DFT results

## Al12CuMg16 [Cm]
r2SCAN meta-GGA results
cell volume per atom: 19.3 A^3/atom

## Cs4GeS6Si [Cm]
DFT (PBEsol) results
frequency of the lowest Γ-point optical mode (negative values denote imaginary frequencies): 27.28 cm⁻¹

## CuGe3La3 [Imm2], -3% biaxial strain parallel to (001)
HSE06 hybrid DFT results
remark: without LO-TO splitting
highest Γ-point phonon frequency: 245 cm⁻¹

## amorphous Zr45Si29Ti20Mo6
r2SCAN meta-GGA results
remark: a learned potential made the glass
volumetric mass density: 5.726 g/cc
average CN: 11.927
avg. bond length: 2.991 Å
formation energy E_f: -0.442 eV per atom